Sr4Pd2Al3 [C2/m, No. 12] was studied in r²SCAN, where its second-order elastic constant C46 equals -9.1 GPa. Within r²SCAN+U, pyroxmangite (manganese metasilicate) [P-1, No. 2] is found to have a second-order elastic constant C44 of 55.4 GPa, a second-order elastic constant C55 of 43.6 GPa, a second-order elastic constant C66 of 41.8 GPa, a second-order elastic constant C14 of 8.4 GPa, a second-order elastic constant C15 of 10.3 GPa and a second-order elastic constant C16 of 10.9 GPa. Within r²SCAN, MnCoGa2 [P4/mmm, No. 123] is found to have a second-order elastic constant C11 of 233 GPa, a second-order elastic constant C12 of 74.6 GPa, a second-order elastic constant C13 of 92.3 GPa, a second-order elastic constant C33 of 179 GPa, a second-order elastic constant C44 of 89.3 GPa and a second-order elastic constant C66 of 90.3 GPa. Within r²SCAN, SrNiSi [P2_1/c, No. 14] is found to have a second-order elastic constant C46 of -4.5 GPa.